Simulation summary

HSE06 hybrid DFT predicts that orthorhombic KPO2F2 (001) (Pnma, no. 62) (terminated by 2 F over K, from the bulk band edges) has a surface ionization potential of 8.41 eV.
r2SCAN+rVV10 predicts that Li on the Al site in Nb2AlC MAX phase (P6_3/mmc, no. 194) (1/8 substitution) has a density of states N(E) averaged over approximately EF ± 0.4 eV of 0.382 states/eV per atom.
r2SCAN+rVV10 predicts that a self-trapped hole in KAuSe (Cmcm) (remark: no self-trapped carrier was found) has a trapping energy E_trap of 0.00 eV.
DD-RSH-CAM gives antisite Ba on the Sb sublattice in monoclinic BaSb2Se4 (P2_1/c, no. 14) (4e (0.4, 0.03, 0.59)) (remark: further charges may be stable) a trap level Et − Ev (−/+) of 0.17 eV and a trap depth Ec − Et (−/+) of 1.57 eV.
r2SCAN+rVV10 predicts that orthorhombic Sr2BiMnSe5 (Cmc2_1, no. 36) has a V/N of 27.1 Å³/atom.
r2SCAN with spin–orbit coupling predicts that orthorhombic Cs2TeOF4 (Cmcm, no. 63) has an Eg (r2SCAN+SOC) of 5.61 eV.
r2SCAN with HSE06 band edges predicts that a Zn monovacancy in rhombohedral CdZn4Se5 (R3m, no. 160) (lattice site 3a (0 0 0.4), growth environment most favourable for its incorporation) (remark: further charges may be stable) has a formation energy in the +2 charge state with the Fermi level at the valence band maximum of 2.07 eV, a formation energy in the -1 charge state with the Fermi level at the valence band maximum of 2.07 eV and a formation energy in the -2 charge state with the Fermi level at the valence band maximum of 2.82 eV.
HSE06 hybrid DFT predicts that tetragonal Mg30NbVO32 (P4/mmm, no. 123) has a theoretical band gap of 2.17 eV.